DFT results

crystal & symmetry & functional & result \\
\hline
LaNiSb$_{2}$ & I4/mmm, #139 & r2SCAN meta-GGA & unit cell volume (16 atoms) 394.6 Å³; volume per atom 24.66 Å³ \\
La2NbPt3Si4 & P-4m2 & r2SCAN meta-GGA & conventional cell volume 188.0 Å³; number of atoms in the cell 10 \\
TlAuSe & Pmma & optB86b-vdW & volume of the unit cell (Z = 2) 166.0 Å³; volume per atom 27.67 Å³ \\
Tl$_{10}$SeI$_{8}$ & P1, #1 & DFT (PBE) & conventional cell volume 882.2 Å³; number of atoms in the cell 19; volume per atom 46.43 Å³ \\
Ruddlesden-Popper Sr$_{2}$MnO$_{4}$ & - & r2SCAN meta-GGA & unit cell volume (Z = 2) 178.6 Å³ \\
MgZn$_{3}$Ag$_{2}$F$_{10}$ & Cm, #8 & PET-MAD-S 1.6 (machine-learned potential) & cell volume V (32 atoms) 406.7 Å³ \\
Li2BaGe & Pmmn & r2SCAN meta-GGA & cell volume V 200.7 Å³; number of atoms in the cell 8 \\
Ba2ZrTiO6 & Amm2 & rigid-ion Morse (force field) & unit-cell volume (20 atoms) 275.3 Å³ \\
A15 niobium-tin & Pm$\bar{3}$n, #223 & DFT (PBE) & conventional cell volume (8 atoms) 150.5 Å³; volume per atom 18.81 Å³ \\
Co$_{2}$RhNiP$_{2}$ & P$\bar{6}$2m, #189 & DFT (PBE) & conventional cell volume (18 atoms) 210.0 Å³ \\
FePd$_{4}$Ni$_{4}$ & I4/mmm, #139 & EAM (force field) & cell volume V 233.1 Å³; number of atoms in the cell 18 \\
W3MoGeSi7 & P4mm & vdW-DF3-opt2 & unit-cell volume 165.9 Å³; number of formula units Z 1 \\
Ca$_{3}$Ga$_{2}$As$_{2}$S$_{2}$ & R$\bar{3}$m, #166 & r²SCANh & volume of the conventional unit cell (hexagonal axes, Z = 3) 619.4 Å³ \\
NbRuP & F-43m & OFR2 & volume of the unit cell 195.4 Å³; number of atoms in the cell 12 \\
Rh$_{3}$Cu & P$\bar{6}$m2, #187 & PET-OMAD-S (machine-learned potential) & volume of the conventional unit cell (4 atoms) 52.30 Å³ \\
AsTaO$_{4}$ & Cmmm, #65 & MACE-MPA-0 (machine-learned potential) & volume of the conventional unit cell (Z = 2) 150.2 Å³ \\
RbNbSe$_{2}$ & R3m, #160 & r²SCAN+rVV10 & volume of the conventional unit cell (hexagonal axes, 12 atoms) 284.9 Å³; volume per atom 23.74 Å³ \\
Cr$_{3}$Au & Pm$\bar{3}$n, #223 & DFT (PBEsol) & conventional cell volume 101.1 Å³; number of formula units Z 2; volume per atom 12.64 Å³ \\
Hg$_{2}$Ge$_{2}$As$_{3}$P & C2, #5 & r2SCAN meta-GGA & unit cell volume 393.8 Å³; number of atoms in the cell 16 \\
CaF2 & P42/mnm & SevenNet-l3i5 (machine-learned potential) & volume of the conventional unit cell (Z = 2) 98.34 Å³ \\
SnS2 & P21/c & PET-OMAD-S (machine-learned potential) & unit-cell volume (36 atoms) 1006 Å³ \\
Hf4SnGe & P4/mcc & r2SCAN meta-GGA & volume of the unit cell 247.6 Å³; number of atoms in the cell 12; volume per atom 20.63 Å³ \\
ScAlN$_{2}$ & P3m1, #156 & DFT (PBEsol) & conventional cell volume 98.15 Å³; number of formula units Z 2 \\
LaYAu2Bi4 & P4mm & PET-OMat-S (machine-learned potential) & cell volume V (Z = 1) 220.8 Å³ \\
ordered Sc$_{0.5}$In$_{0.5}$N & R3m, #160 & MACE-MPA-0+D3(BJ) (machine-learned potential) & unit cell volume (hexagonal axes, 12 atoms) 180.6 Å³; volume per atom 15.05 Å³ \\
V$_{5}$Pt$_{3}$ & P$\bar{4}$m2, #115 & HSE06 hybrid DFT & conventional cell volume 110.5 Å³; number of formula units Z 1 \\
NbAl & P2$_{1}$/m, #11 & DFT (PBEsol) & unit-cell volume 65.73 Å³; number of formula units Z 2; volume per atom 16.43 Å³ \\
omega-phase titanium & - & r2SCAN meta-GGA & unit cell volume (3 atoms) 51.04 Å³; volume per atom 17.01 Å³ \\
LaLuSc$_{2}$Al$_{4}$O$_{12}$ & C2/m, #12 & MACE-MPA-0 (machine-learned potential) & volume of the unit cell (40 atoms) 457.8 Å³ \\
zircon (ZrSiO$_{4}$) & - & r2SCAN meta-GGA & unit cell volume 263.0 Å³; number of formula units Z 4; volume per atom 10.96 Å³ \\
In$_{2}$NbS$_{2}$ & R3m, #160 & r²SCAN+rVV10 & volume of the unit cell (hexagonal axes, Z = 3) 327.4 Å³ \\
Al2O2Se & I4/mmm & DFT-LDA & unit-cell volume (10 atoms) 120.2 Å³ \\